## Mn3As2 [C2/m], (101) surface, ending in half a plane of Mn over half a plane of Mn, As, As, 2 Mn, half a plane of Mn, half a plane of Mn and As
r²SCAN results
local moment on the manganese atoms nearest the surface: 4.00 μB